GFN1-xTB (tight binding) gives trigonal GeSi₅ (P3̄m1) a volume of the unit cell (12 atoms) of 268.4 Å³.